We ran a learned potential, harmonic, on a structure that the potential relaxed and DFT didn't on CoKC4O4 (R3) and found that its lowest optical phonon at Γ (negative if imaginary) by a learned potential is -5 cm⁻¹, its highest phonon at Γ without the LO shift by a learned potential is 2051 cm⁻¹, its lowest phonon among the waves that double the cell (negative if imaginary) by a learned potential is -37 cm⁻¹, its most imaginary phonon (negative, or 0 if there is none) by a learned potential is -37 cm⁻¹ and its top of the phonon spectrum by a learned potential is 2061 cm⁻¹.

When Th2MoO4(PO4)2 (C2/c) is calculated with r²SCAN+U, the formation energy is -3.0 eV per atom.

When MgCa3S4 (Pm-3m) is calculated with PET-OMAD-S (machine-learned potential), the volume is 21 Å³ per atom.

We ran HSE06 on Nb2CaO4 (Pmc21) and found that its computed band gap is 2.0 eV.

When rock-salt BaSe (Fm-3m) (-2% biaxial strain in the (001) plane) is calculated with PBEsol, the density is 5.273 g/cm³, the mean distance to the nearest neighbour is 3.213 Å, the shortest distance from Se to its first shell of neighbours is 3.213 Å, the longest distance from Se to its first shell of neighbours is 3.298 Å and the strain normal to the (001) plane is 0.594 %. Experiment gives unstrained BaSe (cubic, Fm-3m) a density of 5.02 g/cm³ (298 K).

When ordered ZnS0.5Te0.5 (P-4m2) is calculated with GW (G0W0@PBE), the computed smallest direct gap is 1.776 eV.

We ran r2SCAN on Ti2CN (P4/mmm) and found that its density of states within about 0.2 eV of the Fermi level is 0.302 states/eV per atom and its mean Fermi velocity is 6.280 10⁵ m/s.

When a two-dimensional crystal of 2H-SnS2 (4 layers) is calculated with SevenNet-0+D3(BJ) (machine-learned potential), the cleavage energy is 0.3 J/m².